DFT results

CrNiIr (space group P21/m)
functional: r2SCAN
stiffness coefficient c11: 360 GPa
stiffness coefficient c12: 97.2 GPa
stiffness coefficient c13: 149 GPa
stiffness coefficient c22: 443 GPa
stiffness coefficient c23: 125 GPa
stiffness coefficient c33: 429 GPa

HfPdZn4 (space group P6/mmm)
functional: r2SCAN
stiffness coefficient c11: 229 GPa
stiffness coefficient c12: 80.9 GPa
stiffness coefficient c13: 86.5 GPa
stiffness coefficient c33: 208 GPa
stiffness coefficient c44: 43.7 GPa

CaYCuSeS2 (space group Cmcm)
functional: r2SCAN
remark: elastically unstable
stiffness coefficient c44: -5.1 GPa
stiffness coefficient c55: 32.7 GPa
stiffness coefficient c66: 35.6 GPa

Cd2Ge2AsP3 (space group C2)
functional: r2SCAN
stiffness coefficient c44: 47.0 GPa
stiffness coefficient c55: 31.3 GPa
stiffness coefficient c66: 49.5 GPa
stiffness coefficient c15: -15.5 GPa
stiffness coefficient c25: 1.6 GPa
stiffness coefficient c35: 9.6 GPa

MgTi2Si4O12 (space group P1)
functional: r2SCAN+U
stiffness coefficient c45: -13.2 GPa
stiffness coefficient c46: -10.8 GPa
stiffness coefficient c56: -7.1 GPa

SiP4H8 (space group P21/c)
functional: r2SCAN+rVV10
stiffness coefficient c11: 11.5 GPa
stiffness coefficient c12: 5.0 GPa
stiffness coefficient c13: 4.8 GPa
stiffness coefficient c22: 14.1 GPa
stiffness coefficient c23: 5.3 GPa
stiffness coefficient c33: 11.0 GPa

marcasite-type RuP2 (space group Pnnm)
functional: r2SCAN
stiffness coefficient c44: 103 GPa
stiffness coefficient c55: 197 GPa
stiffness coefficient c66: 177 GPa

Pd5AlSb (space group P4/mmm)
functional: r2SCAN
stiffness coefficient c11: 211 GPa
stiffness coefficient c12: 121 GPa
stiffness coefficient c13: 137 GPa
stiffness coefficient c33: 212 GPa
stiffness coefficient c44: 85.6 GPa
stiffness coefficient c66: 73.5 GPa